Simulation summary

r2SCAN meta-GGA run on HfN₃Ta (Pmm2) finished: net moment = 0.00 μB/atom
r2SCAN meta-GGA run on Al₂C₂GdLu₅ (P4/mmm) finished: net moment = 0.00 μB/atom
r2SCAN meta-GGA run on L12 Pt3Pb (Pm-3m) finished: net moment = 0.00 μB/atom
r2SCAN meta-GGA run on diboron trioxide (R3) finished: net moment = 0.00 μB/atom
r2SCAN meta-GGA run on β-tricadmium tellurate finished: net moment = 0.00 μB/atom
r2SCAN+U run on Ba₂Cr₂CsF₉ (C2) (remark: the magnetic order is undecided) finished: net moment = 0.57 μB/atom
GGA-PBE run on rhombohedral yttrium oxide fluoride finished: net moment = 0.00 μB/atom
r2SCAN meta-GGA run on filled skutterudite LaP₁₂Ru₄ finished: net moment = 0.00 μB/atom
r2SCAN meta-GGA run on In₂MgPd₄Si (P4/mmm) finished: net moment = 0.00 μB/atom
r2SCAN meta-GGA run on CaLu₄N₄O (P4/nmm) finished: net moment = 0.00 μB/atom
r2SCAN+rVV10 run on NbO₄V (I4₁md) finished: net moment = 0.33 μB/atom
r2SCAN meta-GGA run on Ba₂BiLaO₆ (C2/m) finished: net moment = 0.00 μB/atom
rev-vdW-DF2 run on KNbO2 (P-6m2) finished: net moment = 0.00 μB/atom
r2SCAN meta-GGA run on ZrFe3CoP2 (Pmn21) finished: net moment = 1.19 μB/atom
r2SCAN meta-GGA run on La6Ir2Al (Immm) finished: net moment = 0.00 μB/atom
r2SCAN meta-GGA run on HfPdSi (Pnma) finished: net moment = 0.00 μB/atom
r2SCAN meta-GGA run on Li₁₁Pd₂Pt₃ (Pm3̄m) finished: net moment = 0.00 μB/atom
r2SCAN meta-GGA run on CsCu₃Se₄Ti (P2₁/m) finished: net moment = 0.00 μB/atom
r2SCAN meta-GGA run on TiMn2Ge2 (I4/mmm) finished: net moment = 0.98 μB/atom
r2SCAN meta-GGA run on magnesium pyrovanadate (C2/m) finished: net moment = 0.00 μB/atom
r2SCAN meta-GGA run on O₄ReRu (Pc) finished: net moment = 0.00 μB/atom
r2SCAN+rVV10 run on antimony sesquioxide (C2/m) finished: net moment = 0.00 μB/atom
GGA-PBE run on Pt₂Rh (Pnma) finished: net moment = 0.00 μB/atom
r2SCAN meta-GGA run on Ba2Cu2O3 (C2/m) finished: net moment = 0.00 μB/atom
r2SCAN meta-GGA run on Ge₃La₂Zn (P6/mmm) finished: net moment = 0.00 μB/atom
GGA-PBEsol run on HfSiTi (F4̄3m) finished: net moment = 0.97 μB/atom
SCAN run on CoAgCu (I4mm) finished: net moment = 0.59 μB/atom
r2SCAN+rVV10 run on CoPRu (P4/nmm) finished: net moment = 0.61 μB/atom
r2SCAN meta-GGA run on SSeTa (R3m) (remark: the magnetic order is undecided) finished: net moment = 0.24 μB/atom
r2SCAN+rVV10 run on Li₅Sb₄Sr₂ (Immm) finished: net moment = 0.00 μB/atom
r2SCAN+U run on Ca₃FeO₄ (R3̄m) (remark: the magnetic order is undecided) finished: net moment = 0.50 μB/atom
vdW-DF-cx run on GaS (R-3m) finished: net moment = 0.00 μB/atom